Computed values

| crystal | symmetry | case | method | filled surface states above valence top [eV] | tensile surface stress averaged over directions [N/m] |
|---|---|---|---|---|---|
| Mg2Co3O8 | P-1 | (011) face, terminated by O over O and MgCo | r2SCAN+U | 0.29 | 1.2 |